tetragonal SrY4Mg5 (space group P4/mmm) by r²SCAN → log moment slope with log volume 0.25, hydrostatic bulk modulus 37.6 GPa
cubic Ce6Mg23As (space group Fm-3m) by r²SCAN → log moment slope with log volume 0.14, hydrostatic bulk modulus 39.8 GPa
rhombohedral ordered Ba0.4Sr0.6 (space group R-3m) by r²SCAN → log moment slope with log volume -0.14, hydrostatic bulk modulus 10.4 GPa
tetragonal Ti4SnSb (space group I4mm) by r²SCAN → log moment slope with log volume 3.06, hydrostatic bulk modulus 109 GPa
rhombohedral YNi2SbO6 (space group R3) by r2SCAN+U → log moment slope with log volume 0.10, hydrostatic bulk modulus 170 GPa
EuMnOSe (space group Cmc21) by r²SCAN → log moment slope with log volume 0.12, hydrostatic bulk modulus 61.5 GPa
Ba8CaAu4 (space group C2/m) by r²SCAN → log moment slope with log volume -1.55, hydrostatic bulk modulus 14.3 GPa
tetragonal ScMnNiP2 (space group I-4m2) by r²SCAN → log moment slope with log volume 1.41, hydrostatic bulk modulus 133 GPa